DFT results

Zr2Ni9Sb [P4/mmm]; r2SCAN; ρ × λ (worst axis) 60.8 ×10⁻¹⁶ Ω m²
Zn2CoTa [#99]; r2SCAN; ρ × λ (worst axis) 20.4 ×10⁻¹⁶ Ω m²
Y3NiSn3Ge2 [P-62m]; r2SCAN; ρ × λ (worst axis) 29.6 ×10⁻¹⁶ Ω m²
WLa2N3 [#71]; r2SCAN; ρ × λ (worst axis) 39.1 ×10⁻¹⁶ Ω m²
GaPd4Sc [#12]; r2SCAN; ρ × λ (worst axis) 16.3 ×10⁻¹⁶ Ω m²
Y3GeC [Pnma]; r2SCAN; ρ × λ (worst axis) 56.5 ×10⁻¹⁶ Ω m²; transport spin polarisation 74 %
Al4W [#8]; r2SCAN; ρ × λ (worst axis) 74.0 ×10⁻¹⁶ Ω m²
Pt6Ca2Ge [#12]; r2SCAN; ρ × λ (worst axis) 33.0 ×10⁻¹⁶ Ω m²
Ga3Rh4Mn [#166]; r2SCAN; ρ × λ (worst axis) 25.1 ×10⁻¹⁶ Ω m²; transport spin polarisation 36 %
CrMo4Nb5 [#123]; r2SCAN; ρ × λ (worst axis) 11.9 ×10⁻¹⁶ Ω m²
AuTa14S2 [#148]; r2SCAN; ρ × λ (worst axis) 27.2 ×10⁻¹⁶ Ω m²
Ga2MgLa3 [#123]; r2SCAN; ρ × λ (worst axis) 28.8 ×10⁻¹⁶ Ω m²